GGA-PBEsol run on Sb₃Ga₃N₅As (space group P3m1, trigonal) finished: cell volume V (Z = 1) = 208.0 Å³
GGA-PBEsol run on Mo₅VN₃ (space group P3m1, trigonal) finished: cell volume V = 103.7 Å³, number of formula units Z = 1
r²SCAN run on Be₃W₂Si (space group P6₃/mmc, hexagonal) finished: cell volume V (Z = 2) = 130.7 Å³, volume per atom = 10.89 Å³
MS2 run on CaCN₂ (space group R3̄m, rhombohedral) finished: cell volume V (hexagonal axes) = 174.1 Å³, number of atoms in the cell = 12
r2SCAN+rVV10 run on Al₃SbTe₃ (space group Amm2, orthorhombic) finished: cell volume V (Z = 2) = 447.7 Å³, volume per atom = 31.98 Å³
HSE run on MgCaLi₂Cl₆ (space group R3, rhombohedral) finished: cell volume V (hexagonal axes) = 654.2 Å³, number of formula units Z = 3, volume per atom = 21.81 Å³
MACE-MPA-0 (machine-learned potential) run on CdCuCe (space group P6̄2m, hexagonal) (remark: doubtful: it relaxed to a cell whose proportions differ from the given one's by over 8%) finished: cell volume V (9 atoms) = 200.4 Å³, volume per atom = 22.27 Å³
PBEsol+D3(BJ) run on AgNO₃ (space group R3̄c, rhombohedral) finished: cell volume V (hexagonal axes, Z = 6) = 373.5 Å³
r²SCAN run on Ti₈Au₂N₉ (space group P3̄m1, trigonal) finished: cell volume V (Z = 1) = 201.0 Å³, volume per atom = 10.58 Å³
HSE06+D3 run on In₂Ca₂SeS₄ (space group P3̄m1, trigonal) finished: cell volume V (9 atoms) = 222.6 Å³, volume per atom = 24.73 Å³
HSE run on ZnAg₂SiSe₄ (space group Pmn2₁, orthorhombic) finished: cell volume V (Z = 2) = 391.2 Å³, volume per atom = 24.45 Å³
r²SCAN run on MgPb₂SbP (space group Cmc2₁, orthorhombic) finished: cell volume V (Z = 4) = 571.7 Å³, volume per atom = 28.59 Å³